In2Au2Li3Na (P-4m2, No. 115) by r²SCAN => unit cell volume 144.9 Å³, number of formula units Z 1
Ca4Os6O19 (I23) by r²SCAN => cell volume V 744.1 Å³, number of formula units Z 2
AgMgCl3 (R-3, No. 148) by r²SCAN => volume of the unit cell (hexagonal axes, Z = 6) 665.7 Å³
IrErGe (Pnma, No. 62) by r²SCAN => conventional cell volume 218.3 Å³, number of formula units Z 4
PdAuIn2 (P4/mmm) by r²SCAN => volume of the conventional unit cell (Z = 1) 74.84 Å³
Ca3Hf3Si2C2 (P-4m2) by PET-MAD-S 1.6 (machine-learned potential) => cell volume V (10 atoms) 192.6 Å³, volume per atom 19.26 Å³
Sc3YCe2P6 (C2/m, No. 12) by r²SCAN => cell volume V (24 atoms) 518.9 Å³
GeSi4C (Cm, No. 8) by GGA-PBEsol => volume of the conventional unit cell (12 atoms) 199.6 Å³, volume per atom 16.63 Å³
Al2Ga2InAs5 (I-4m2, No. 119) by r²SCAN => cell volume V 477.8 Å³, number of formula units Z 2
Ir3LaB2 (C2/m, No. 12) by r²SCAN => unit cell volume (24 atoms) 358.3 Å³
In2Al5As4Sb3 (R3m) by r²SCAN => volume of the conventional unit cell (hexagonal axes, 42 atoms) 1140 Å³
Ni5PtSi6 (Pmm2, No. 25) by mBEEF => conventional cell volume 140.5 Å³, number of formula units Z 1, volume per atom 11.71 Å³
Zn2MgO3 (P63mc, No. 186) by rigid-ion Morse (force field) => unit-cell volume (12 atoms) 141.3 Å³
baddeleyite (zirconia) by CHGNet 0.3.0 (machine-learned potential) => volume of the unit cell 147.0 Å³, number of atoms in the cell 12
Al3Ni2Co (P4/mmm, No. 123) by CHGNet 0.3.0 (machine-learned potential) => unit-cell volume (Z = 2) 142.6 Å³
PbSi6C3Ge4 (R3m) by GFN1-xTB (tight binding) => cell volume V (hexagonal axes, 42 atoms) 777.0 Å³